{"formula": "Ge(SeO3)2", "sg": "P21/c", "case": "O vacancy, site 4e at 0.28 0.16 0.98", "xc": "r2SCAN with HSE06 band edges", "ZPL energy for electron capture by the +1 charge state [eV]": 3.31, "relaxation energy for electron capture in charge state +1 [eV]": 1.08, "mean energy of the phonons coupled to electron capture by a center of charge +1 [meV]": 62, "classical barrier for nonradiative electron capture in the +1 charge state [eV]": 1.16, "emission peak energy for radiative electron capture in charge state +1 [eV]": 2.24, "emission FWHM at 300 K for electron capture in charge state +1 [eV]": 0.67}
{"formula": "F5 Rh1 Zn1", "sg": "C2/c", "case": "Al dopant on a Zn site", "xc": "r2SCAN with HSE06 band edges", "remark": "further charges may be stable", "zero-phonon line for hole capture in charge state 0 [eV]": 1.98, "E_rel (h⁺ capture at q = 0) [eV]": 0.86, "mean phonon energy ħω for hole capture at q = 0 [meV]": 42, "lower-bound Huang-Rhys factor for capture of a hole by the defect with charge 0": 20.3, "classical NMP hole-capture barrier (initial charge state 0) [eV]": 0.37, "Eem (radiative h⁺ capture, initial charge 0) [eV]": 1.12}
{"formula": "4H-SiC", "sg": "P63mc", "case": "C vacancy, site 2a at 0 0 0.19", "xc": "r2SCAN with HSE06 band edges", "zero-phonon line for hole capture in charge state +1 [eV]": 1.68, "E_rel (h⁺ capture at q = +1) [eV]": 0.65, "mean phonon energy ħω for hole capture at q = +1 [meV]": 58, "lower-bound Huang-Rhys factor for capture of a hole by the defect with charge +1": 11.3, "classical NMP hole-capture barrier (initial charge state +1) [eV]": 0.41, "Eem (radiative h⁺ capture, initial charge +1) [eV]": 1.03}
{"formula": "B3 BeS", "case": "H at an interstitial site", "xc": "r2SCAN with HSE06 band edges", "zero-phonon line for hole capture in charge state -1 [eV]": 2.08, "E_rel (h⁺ capture at q = -1) [eV]": 1.23, "mean phonon energy ħω for hole capture at q = -1 [meV]": 36, "lower-bound Huang-Rhys factor for capture of a hole by the defect with charge -1": 34.1, "classical NMP hole-capture barrier (initial charge state -1) [eV]": 0.15, "Eem (radiative h⁺ capture, initial charge -1) [eV]": 0.85}
{"formula": "K5 Mo4 Na3 O16", "sg": "P1", "case": "Na-site vacancy, site 1a at 0.34 0.67 0.68", "xc": "r2SCAN with HSE06 band edges", "ZPL energy for electron capture by the 0 charge state [eV]": 4.11, "relaxation energy for electron capture in charge state 0 [eV]": 2.50, "mean energy of the phonons coupled to electron capture by a center of charge 0 [meV]": 44, "classical barrier for nonradiative electron capture in the 0 charge state [eV]": 0.26, "emission peak energy for radiative electron capture in charge state 0 [eV]": 1.61, "emission FWHM at 300 K for electron capture in charge state 0 [eV]": 0.94}
{"formula": "Cu2 O4 Sr1", "sg": "I41/a", "case": "Cu-site vacancy", "xc": "r2SCAN with HSE06 band edges", "remark": "further charges may be stable", "ZPL energy for electron capture by the +2 charge state [eV]": 1.57, "relaxation energy for electron capture in charge state +2 [eV]": 0.14, "mean energy of the phonons coupled to electron capture by a center of charge +2 [meV]": 46, "Huang–Rhys factor (lower bound) for electron capture in the +2 charge state": 3.0, "classical barrier for nonradiative electron capture in the +2 charge state [eV]": 3.60, "emission peak energy for radiative electron capture in charge state +2 [eV]": 1.43}
{"formula": "In2Se2S", "sg": "C2/m", "case": "Se on In's site, site 4i at 0.12 0 0.44", "xc": "r2SCAN+rVV10 with HSE06 band edges", "remark": "The perfect crystal gains by a distortion that a defect or a carrier set off in another calculation, so it is probably unstable at 0 K, and these numbers are for the undistorted form", "ZPL energy for electron capture by the +1 charge state [eV]": 1.01, "relaxation energy for electron capture in charge state +1 [eV]": 0.80, "mean energy of the phonons coupled to electron capture by a center of charge +1 [meV]": 15, "Huang–Rhys factor (lower bound) for electron capture in the +1 charge state": 53.1, "classical barrier for nonradiative electron capture in the +1 charge state [eV]": 0.01}
{"formula": "boron subarsenide (B6As)", "case": "O dopant on an As site", "xc": "r2SCAN with HSE06 band edges", "zero-phonon line for hole capture in charge state -1 [eV]": 2.31, "E_rel (h⁺ capture at q = -1) [eV]": 0.32, "mean phonon energy ħω for hole capture at q = -1 [meV]": 56, "lower-bound Huang-Rhys factor for capture of a hole by the defect with charge -1": 5.8, "classical NMP hole-capture barrier (initial charge state -1) [eV]": 3.06, "Eem (radiative h⁺ capture, initial charge -1) [eV]": 1.99}
{"formula": "Ba1 O3 Si1", "sg": "R-3m", "case": "N dopant on an O site, site 9e at 0.5 0 0", "xc": "r2SCAN with HSE06 band edges", "ZPL energy for electron capture by the 0 charge state [eV]": 3.51, "relaxation energy for electron capture in charge state 0 [eV]": 1.31, "mean energy of the phonons coupled to electron capture by a center of charge 0 [meV]": 68, "Huang–Rhys factor (lower bound) for electron capture in the 0 charge state": 19.4, "classical barrier for nonradiative electron capture in the 0 charge state [eV]": 0.93, "emission peak energy for radiative electron capture in charge state 0 [eV]": 2.20}
{"formula": "CaZn3O4", "sg": "Cm", "case": "N on O's site, site 2a at 0.31 0 0.29", "xc": "r2SCAN with HSE06 band edges", "remark": "further charges may be stable", "zero-phonon line for hole capture in charge state -1 [eV]": 1.77, "E_rel (h⁺ capture at q = -1) [eV]": 0.54, "mean phonon energy ħω for hole capture at q = -1 [meV]": 40, "lower-bound Huang-Rhys factor for capture of a hole by the defect with charge -1": 13.5}
{"formula": "La3CuGeSe7", "sg": "P63", "case": "La vacancy", "xc": "r2SCAN+rVV10 with HSE06 band edges", "remark": "further charges may be stable", "ZPL energy for electron capture by the -2 charge state [eV]": 1.09, "relaxation energy for electron capture in charge state -2 [eV]": 0.23, "mean energy of the phonons coupled to electron capture by a center of charge -2 [meV]": 18, "Huang–Rhys factor (lower bound) for electron capture in the -2 charge state": 12.7, "classical barrier for nonradiative electron capture in the -2 charge state [eV]": 0.82, "emission peak energy for radiative electron capture in charge state -2 [eV]": 0.86}
{"formula": "Al2 Bi1 S4", "sg": "P4/nnc", "case": "Br dopant on a S site", "xc": "r2SCAN with HSE06 band edges", "zero-phonon line for hole capture in charge state 0 [eV]": 2.31, "E_rel (h⁺ capture at q = 0) [eV]": 0.88, "mean phonon energy ħω for hole capture at q = 0 [meV]": 25, "lower-bound Huang-Rhys factor for capture of a hole by the defect with charge 0": 36.0, "classical NMP hole-capture barrier (initial charge state 0) [eV]": 0.57, "Eem (radiative h⁺ capture, initial charge 0) [eV]": 1.42}
{"formula": "Ba3 O9 W2", "sg": "R-3c", "case": "Ta dopant on a W site", "xc": "r2SCAN with HSE06 band edges", "ZPL energy for electron capture by the 0 charge state [eV]": 3.76, "relaxation energy for electron capture in charge state 0 [eV]": 1.31, "mean energy of the phonons coupled to electron capture by a center of charge 0 [meV]": 52, "Huang–Rhys factor (lower bound) for electron capture in the 0 charge state": 25.1, "classical barrier for nonradiative electron capture in the 0 charge state [eV]": 1.15, "emission peak energy for radiative electron capture in charge state 0 [eV]": 2.46}
{"formula": "La4N2Se3", "sg": "C2/c", "case": "Mn on La's site, site 8f at 0.16 0.42 0.57", "xc": "r2SCAN+rVV10 with HSE06 band edges", "remark": "further charges may be stable", "ZPL energy for electron capture by the 0 charge state [eV]": 1.28, "relaxation energy for electron capture in charge state 0 [eV]": 0.67, "mean energy of the phonons coupled to electron capture by a center of charge 0 [meV]": 50, "Huang–Rhys factor (lower bound) for electron capture in the 0 charge state": 13.4, "classical barrier for nonradiative electron capture in the 0 charge state [eV]": 0.14, "emission peak energy for radiative electron capture in charge state 0 [eV]": 0.61}
{"formula": "S4 Y2 Zn1", "sg": "Pnma", "case": "S-site vacancy, site 8d at 0.17 0.52 0.25", "xc": "r2SCAN with HSE06 band edges", "remark": "further charges may be stable", "zero-phonon line for hole capture in charge state 0 [eV]": 1.90, "E_rel (h⁺ capture at q = 0) [eV]": 1.08, "mean phonon energy ħω for hole capture at q = 0 [meV]": 21, "lower-bound Huang-Rhys factor for capture of a hole by the defect with charge 0": 51.0, "classical NMP hole-capture barrier (initial charge state 0) [eV]": 0.16, "Eem (radiative h⁺ capture, initial charge 0) [eV]": 0.82}
{"formula": "Au1 Ga1 S2", "sg": "Cc", "case": "N dopant on a S site, site 4a at 0.26 0.17 0.77", "xc": "r2SCAN with HSE06 band edges", "remark": "further charges may be stable", "ZPL energy for electron capture by the 0 charge state [eV]": 1.72, "relaxation energy for electron capture in charge state 0 [eV]": 0.33, "mean energy of the phonons coupled to electron capture by a center of charge 0 [meV]": 41, "Huang–Rhys factor (lower bound) for electron capture in the 0 charge state": 8.0, "classical barrier for nonradiative electron capture in the 0 charge state [eV]": 1.47, "emission peak energy for radiative electron capture in charge state 0 [eV]": 1.39}